* Nb12In3Sn (Pmmm, No. 47): r2SCAN maximum ρλ over the transport axes 11.7 ×10⁻¹⁶ Ω m², degree of transport spin polarisation -3 %
* ScHf2Ir3 (P4/mmm, No. 123): r2SCAN maximum ρλ over the transport axes 20.6 ×10⁻¹⁶ Ω m²
* Sc5HfRu6 (Immm, No. 71): r2SCAN maximum ρλ over the transport axes 9.26 ×10⁻¹⁶ Ω m²
* Cu2PdAsSe4 (I-4, No. 82): r2SCAN maximum ρλ over the transport axes 22.7 ×10⁻¹⁶ Ω m²
* VCr2Ge (P4_2/mmc, No. 131): r2SCAN maximum ρλ over the transport axes 18.9 ×10⁻¹⁶ Ω m²
* Au3Zn7 (C2/m, No. 12): r2SCAN maximum ρλ over the transport axes 10.5 ×10⁻¹⁶ Ω m²
* Ca2Ru2Rh3B4 (Fmmm, No. 69): r2SCAN maximum ρλ over the transport axes 23.8 ×10⁻¹⁶ Ω m²
* Fe3GaAl (R-3m, No. 166): r2SCAN maximum ρλ over the transport axes 20.3 ×10⁻¹⁶ Ω m², degree of transport spin polarisation 59 %